DFT results

| Compound | Theory | Energy from the start [eV] |
|---|---|---|
| Si: silicon with 2 C and 2 O added, structure 95db83 | PBEsol | -1.83 |